Computed values

A vacant molybdenum site in BaMo3O10 (barium trimolybdate) (space group #14) (4e position (0.28, 0.14, 0.6), grown under conditions most conducive to this defect) was studied in r²SCAN with HSE06 band edges, where its formation energy E_f of the defect with charge +2 for a Fermi level at the top of the valence band equals 3.33 eV, its formation energy E_f of the defect with charge +1 for a Fermi level at the top of the valence band equals 4.67 eV, its formation energy E_f of the defect with charge -1 for a Fermi level at the top of the valence band equals 8.20 eV, its formation energy E_f of the defect with charge -2 for a Fermi level at the top of the valence band equals 9.93 eV, its formation energy E_f of the defect with charge -3 for a Fermi level at the top of the valence band equals 13.42 eV and its formation energy E_f of the defect with charge -4 for a Fermi level at the top of the valence band equals 17.03 eV.
Antisite silicon on the nitrogen sublattice in β-NaFeO2-type magnesium silicon nitride (under growth conditions most conducive to the defect, on the 4a site at (0.11, 0.16, 0.42)) was studied in r²SCAN with HSE06 band edges (remark: further charges may be stable), where its formation energy E_f of the defect with charge +3 for a Fermi level at the top of the valence band equals 1.17 eV, its formation energy E_f of the defect with charge +2 for a Fermi level at the top of the valence band equals 1.92 eV, its formation energy E_f of the defect with charge +1 for a Fermi level at the top of the valence band equals 3.32 eV, its formation energy E_f of the defect with charge 0 for a Fermi level at the top of the valence band equals 5.15 eV and its formation energy E_f of the defect with charge -1 for a Fermi level at the top of the valence band equals 8.11 eV.
A tellurium atom occupying a bismuth lattice site in Bi3Ca5F (space group #140) (lattice site 8h, frac. coords 0.34 0.84 0, in the growth limit where the defect forms most readily) was studied in r²SCAN+rVV10 with HSE06 band edges, where its formation energy E_f of the defect with charge +1 for a Fermi level at the top of the valence band equals -0.05 eV and its formation energy E_f of the defect with charge 0 for a Fermi level at the top of the valence band equals 0.37 eV.
Within r²SCAN with HSE06 band edges, N on O's site in CaWO4 (space group I41/a) (in the growth that favours it most) is found to have a formation energy E_f of the defect with charge +3 for a Fermi level at the top of the valence band of -1.37 eV, a formation energy E_f of the defect with charge +2 for a Fermi level at the top of the valence band of -0.59 eV, a formation energy E_f of the defect with charge +1 for a Fermi level at the top of the valence band of 0.93 eV, a formation energy E_f of the defect with charge 0 for a Fermi level at the top of the valence band of 2.65 eV and a formation energy E_f of the defect with charge -1 for a Fermi level at the top of the valence band of 4.93 eV.
A barium atom occupying a potassium lattice site in BF2KO (space group #14) (4e position (0.35, 0.72, 0.85), grown under conditions most conducive to this defect) was studied in r²SCAN with HSE06 band edges (remark: further charges may be stable), where its formation energy E_f of the defect with charge +1 for a Fermi level at the top of the valence band equals -3.87 eV and its formation energy E_f of the defect with charge 0 for a Fermi level at the top of the valence band equals 2.74 eV.
A vacant sodium site in AsCd2Na3O6 (space group #12) (4g (0, 0.34, 0), in the defect's most favourable growth limit) was studied in r²SCAN with HSE06 band edges (remark: further charges may be stable), where its formation energy E_f of the defect with charge +1 for a Fermi level at the top of the valence band equals 2.04 eV, its formation energy E_f of the defect with charge 0 for a Fermi level at the top of the valence band equals 1.49 eV and its formation energy E_f of the defect with charge -1 for a Fermi level at the top of the valence band equals 2.34 eV.
Within r²SCAN+rVV10 with HSE06 band edges, interstitial tellurium in S2Sc2Te (space group #71) (at the allowed chemical potentials that minimize its formation energy) is found to have a formation energy E_f of the defect with charge +4 for a Fermi level at the top of the valence band of 0.47 eV, a formation energy E_f of the defect with charge +3 for a Fermi level at the top of the valence band of 0.69 eV, a formation energy E_f of the defect with charge +2 for a Fermi level at the top of the valence band of 0.89 eV, a formation energy E_f of the defect with charge +1 for a Fermi level at the top of the valence band of 0.78 eV and a formation energy E_f of the defect with charge 0 for a Fermi level at the top of the valence band of 0.45 eV.
Within r²SCAN with HSE06 band edges, an oxygen atom occupying a phosphorus lattice site in YP5 (yttrium pentaphosphide) (space group #11) (Wyckoff 4f, x = 0.29, y = 0.53, z = 0.4, most favourable chemical potentials for this defect) is found to have a formation energy E_f of the defect with charge +1 for a Fermi level at the top of the valence band of 1.98 eV, a formation energy E_f of the defect with charge 0 for a Fermi level at the top of the valence band of 2.61 eV and a formation energy E_f of the defect with charge -1 for a Fermi level at the top of the valence band of 3.37 eV.